## orthorhombic CrOCl (Pmmn, #59)
r2SCAN+U+rVV10 results
rms atomic displacement of chromium per Cartesian direction at 298 K: 0.071 Å
rms atomic displacement of oxygen per Cartesian direction at 298 K: 0.077 Å
rms atomic displacement of chlorine per Cartesian direction at 298 K: 0.108 Å

## tetragonal CuAuNi2(1 1 0) surface (P4mm, #99), film 7.7 angstroms in thickness
WC results
work function φ: 4.81 eV